DFT results

Ba3(BO3)(PO4) (P6_3mc, #186) | r²SCAN | highest Γ-point phonon frequency without LO–TO splitting 1196 cm^-1 | Raman shift of the strongest line from 120 to 400 cm⁻¹ 177 cm^-1 | differential Raman cross-section per unit volume of the most intense peak between 120 and 400 cm⁻¹ 31.1 10⁻⁹ per cm and steradian | total Raman scattering efficiency in the 120–400 cm⁻¹ range (excluding LO modes) 54.5 10⁻⁹ per cm and steradian | peak area of the strongest Raman mode in the 120–400 cm⁻¹ region normalized to the area of the entire spectrum 24 %